Calculated properties

Crystal  Space group  Case  Functional  r²SCAN BTE mode-averaged phonon linewidth normalized by frequency at 300 K with mass substitution on one element [%]  Share of κ_lat due to interband phonon tunnelling at 300 K (r2SCAN, Boltzmann equation, mass substitution on one element) [%]  Four-phonon scattering fraction for heat-carrying modes at 300 K from the Boltzmann transport equation with r2SCAN and an altered atomic mass for one element [%]  κ-weighted median phonon MFP at 300 K with mass substitution on one element (Boltzmann transport, r2SCAN meta-GGA) [nm]
CrSbO₄  I4₁md  temperature: 300, mass of: Sb, mass: 180.9  Boltzmann equation in r2SCAN, with Sb's mass set to 180.9  0.63  1.14  2.2  146.9